Computed values

Crystal, Symmetry, Theory, Result
KCoGaF6, P312, r2SCAN, cell volume V (9 atoms) 135.6 Å³
ordered Sn0.25Si0.25Ge0.5, "Cm, no. 8", r2SCAN, volume of the unit cell (24 atoms) 594.7 Å³
Ge3 La2 Ni1 Pd3 Zn3, "P3m1, no. 156", PBEsol, volume of the conventional unit cell (Z = 1) 210.2 Å³
wurtzite cadmium monoxide, -, r2SCAN, unit cell volume 64.99 Å³; number of atoms in the cell 4
BaThO3, Pnma, r2SCAN, unit cell volume 365.8 Å³; number of atoms in the cell 20
Al1 Pb1 Zr4, "P-6m2, no. 187", PBEsol, conventional cell volume (Z = 1) 126.7 Å³
Fe1 Mn2 Rh1, "F-43m, no. 216", r2SCAN, volume of the unit cell (Z = 4) 217.4 Å³; volume per atom 13.59 Å³
Ta2WNbP4, P-6m2, PBEsol, unit-cell volume 121.3 Å³; number of atoms in the cell 8